r2SCAN gives c-Zr3N4(100) surface (outermost layer a half layer of Zr, subsurface 2 N) an outward relaxation of surface Zr atoms relative to the slab center of -0.16 Å.

r2SCAN gives Ag5(SeO4)F2 (Amm2) a PDOS(E_F) of silver 4d orbitals per eV per atom of Ag of 0.005, a PDOS(E_F) of selenium 4p orbitals per eV per atom of Se of 0.006, a PDOS(E_F) of oxygen 2p orbitals per eV per atom of O of 0.043 and a PDOS(E_F) of fluorine 2p orbitals per eV per atom of F of 0.021.